DFT results

We ran r²SCAN on Mn20Al3C6 (#225) and found that its largest atomic moment is 3.01 μB, its magnetisation is 0.00 T, its size of the spin polarisation at Fermi level is 0.00 % and its lead of parallel spins over the best other order is -80 meV per magnetic atom. When Y2FeIn (#123) is calculated with r²SCAN, the reflectance (450 nm) is 49 %, the reflectance (550 nm) is 48 %, the reflectance (633 nm) is 45 % and the reflectance (650 nm) is 44 %. When Hf2Nb3Si4 (#14) is calculated with r²SCAN, the elastic constant (C44) is 112 GPa, the elastic constant (C55) is 109 GPa, the elastic constant (C66) is 135 GPa, the elastic constant (C15) is 5.6 GPa, the elastic constant (C25) is 0.0 GPa and the elastic constant (C35) is -2.9 GPa. When 6H-perovskite Ba3CoSb2O9 is calculated with r2SCAN+U, the energy above hull is 0.0 meV/atom, the density is 6.59 g/cm³ and the formation energy with spin-orbit coupling is -2.355 eV/atom. When HfNiRhGa (#216) is calculated with r²SCAN, the elastic constant (C11) is 215 GPa, the elastic constant (C12) is 174 GPa and the elastic constant (C44) is 73.7 GPa. When ZrNbNi2Si4 (#99) is calculated with PBEsol, the density of states within about 0.2 eV of the Fermi level is 0.708 states/eV per atom. We ran WC on ceria (CeO2) (Fm-3m) (-0.75% uniaxial strain along [001]) and found that its calculated band gap is 1.9 eV. As measured, unstrained CeO2 (Fm-3m) has a band gap of 3.19 eV. When VMn2Zn (#123) is calculated with r²SCAN (remark: metallic, and in good metals electrons carry most of the heat), the bulk over shear modulus is 1.28, the longitudinal sound speed is 5.57 km/s, the transverse sound speed is 3.45 km/s, the mean sound speed is 3.80 km/s, the Debye temperature is 469 K and the minimum lattice thermal conductivity is 1.2 W/(m K). When ordered Mg0.2Hg0.4Zn0.4Se (#20) is calculated with HSE06, the volume is 26 Å³/atom. We ran PBEsol on Cd5Hg2S6Se (#44) (+1% uniaxial strain along [100]) (remark: without LO-TO splitting) and found that its highest zone-center phonon frequency is 280 cm-1. When BaY2ZnS5 (I4/mcm) is calculated with r²SCAN, the electron mass (in the ab plane) is 0.41 m_e and the electron mass (along c) is 1.4 m_e. We ran MACE-MPA-0 (machine-learned potential) on TiRuNiAl (P4mm) and found that its lowest optical phonon at the zone centre (negative if imaginary) is 150.5 cm⁻¹. We ran r²SCAN on orthorhombic molybdenum hemicarbide and found that its formation energy is -0.1 eV/atom. In the lab, it shows a formation enthalpy of -52.3 kJ/mol (orthorhombic, 298 K). We ran r²SCAN on alpha-NaFeO2-type SrHfN2 and found that its highest mode slope is 4.2 cm-1/GPa, its highest mode Gruneisen parameter is 1.14, its least Gruneisen parameter of modes from 50 cm-1 is 1.13 and its bulk modulus is 168 GPa. We ran r2SCAN+rVV10 on KTlGa2Br8 (R-3) and found that its nearest neighbours (Ga–Br) is 2.32 Å, its nearest neighbours (K–Br) is 3.30 Å and its nearest neighbours (Tl–Br) is 3.57 Å. When the 193Ir Mössbauer spectrum of VCoIr6 (#123) is calculated with r²SCAN, the mean isomer shift against Ir metal is 0.57 mm/s.